According to HSE06, C substituting for Sb at the InAs/GaSb(001) heterointerface (1.33×10¹⁴/cm²) has an interfacial segregation energy relative to bulk GaSb of -0.08 eV. At the HSE06 level, P in place of Ge or Si at the interface of SiO2 on Si0.5Ge0.5(001) (1.62×10¹⁴ per cm²) (remark: an idealized interface; this method failed its lab check) shows an interfacial segregation energy relative to bulk Si0.5Ge0.5 of -0.25 eV. According to HSE06, F in an interstitial site at the interface between NiSi0.5Ge0.5(010) and the Si0.5Ge0.5(001) substrate (1.62×10¹⁴/cm²) (remark: another sort of site lies lower; a nearly equal site gives another shift; a lone dopant may differ; an idealized interface; the same calculation in r2SCAN failed its lab check) has an interfacial segregation energy relative to bulk Si0.5Ge0.5 of -1.12 eV, an interfacial segregation energy relative to bulk NiSi0.5Ge0.5 of -2.34 eV, a partition energy E_part (in NiSi0.5Ge0.5 − in Si0.5Ge0.5) of 1.21 eV and a Schottky barrier height change for electrons relative to the clean interface of 0.05 eV. At the r2SCAN level, (110)-oriented MoSi2 contact on (001)-oriented silicon, with nitrogen substituted for silicon at the interface (1.12×10¹⁴/cm²) (remark: another sort of site lies lower; an idealized interface; this method failed its lab check) shows a segregation energy relative to bulk silicon of -1.87 eV, an interfacial segregation energy relative to bulk MoSi2 of -3.54 eV, an energy to move the dopant from the silicon interior to the MoSi2 interior of 1.68 eV and a Schottky barrier height change for electrons relative to the clean interface of -0.01 eV. According to r2SCAN, tellurium occupying Ge or Si lattice sites at the interface of Si0.5Ge0.5 on (001)-oriented silicon (1.69×10¹⁴/cm²) (remark: the alloy is an ordered stand-in) has a segregation energy relative to bulk silicon of -0.03 eV, an interfacial segregation energy relative to bulk Si0.5Ge0.5 of -0.09 eV and an energy to move the dopant from the silicon interior to the Si0.5Ge0.5 interior of 0.06 eV. At the r2SCAN level, (101)-oriented TiSi contact on (001)-oriented silicon, with antimony substituted for silicon at the interface (0.84×10¹⁴/cm²) (remark: a nearly equal site gives another shift; an idealized interface; this method failed its lab check) shows a segregation energy relative to bulk silicon of -0.77 eV, an interfacial segregation energy relative to bulk TiSi of -1.43 eV and a Schottky barrier height change for electrons relative to the clean interface of -0.17 eV. At the r2SCAN level, zinc occupying Ge or Si lattice sites at the interface of Si0.5Ge0.5 on (001)-oriented silicon (1.69×10¹⁴/cm²) (remark: the alloy is an ordered stand-in) shows a segregation energy relative to bulk silicon of -0.43 eV, an interfacial segregation energy relative to bulk Si0.5Ge0.5 of 0.07 eV and an energy to move the dopant from the silicon interior to the Si0.5Ge0.5 interior of -0.50 eV.